First-principles data

Within r2SCAN, Cr3Rh5 (Amm2) is found to have a cohesive energy of 4.86 eV atom⁻¹, a DOS at E_F of 0.80 per eV per atom, a band value of the electronic specific heat coefficient of 15.04 mJ/(mol K²) and a theoretical density of 10.28 g/cm^3.
Within r2SCAN, Ba2ScO3F (I4mm) is found to have an isochoric molar heat capacity at 50 K of 38.5 J/(mol K), an isochoric molar heat capacity at 100 K of 84.0 J/(mol K), an isochoric molar heat capacity at 200 K of 131.6 J/(mol K), an isochoric molar heat capacity at 298 K of 151.2 J/(mol K), an isochoric molar heat capacity at 600 K of 168.0 J/(mol K) and an isochoric molar heat capacity at 1000 K of 172.2 J/(mol K).
Zr2IrNi3 (R-3m, #166) was studied in PBEsol+DMFT, where its electronic heat capacity coefficient equals 12.582 mJ/(mol K²).
Cu2NiO2 (C2/c) was studied in r2SCAN+U, where its vib. entropy (50 K) equals 15.5 J/(mol K), its vib. entropy (100 K) equals 44.5 J/(mol K), its vib. entropy (200 K) equals 93.0 J/(mol K), its vib. entropy (298 K) equals 130.5 J/(mol K), its vib. entropy (600 K) equals 208.0 J/(mol K) and its vib. entropy (1000 K) equals 269.0 J/(mol K).